## In6TeO12 in R-3
r2SCAN results
energy above hull (E_hull): 4 meV per atom
cohesion energy: 4.39 eV atom⁻¹
mass density: 7.16 g/cm3
heat of formation with spin-orbit effects included: -1.713 eV atom⁻¹

## MnPtAl in P63/mmc
r2SCAN results
median-to-maximum ratio of the plasma frequencies along the three principal axes: 0.92
planar-surface αs: 37 %
visible light transmittance of a film 10 nm thick: 30 %
localised surface plasmon Q factor (−ε1/ε2) for 633 nm light: 0.25
power reflection coefficient at 633 nm: 56 %
reflectance contrast between polarisations at 633 nm: 8 points

## La₂AgAl₄Si₃ in P-4m2, tetragonal
r2SCAN results
theoretical band-gap energy: 0.0 eV

## NiAs-type SnCu, Si on the Sn site, substituted fraction x = 1/16
BEEF-vdW results
density of states within about 0.4 eV of the Fermi energy: 0.374 states/eV per atom